Computed values

Calculations on the 151Eu Mössbauer parameters of EuNiSi<sub>2</sub> (Cmcm, No. 63) with r2SCAN meta-GGA yield a δ(Eu) relative to EuF<sub>3</sub> of -6.4 mm/s, a Mössbauer quadrupole coupling of europium of 8.04 mm/s, an EFG tensor eigenvalue V<sub>zz</sub> for Eu of 6.40 ×10²¹ V/m² and a Eu-site field-gradient asymmetry parameter of 0.20.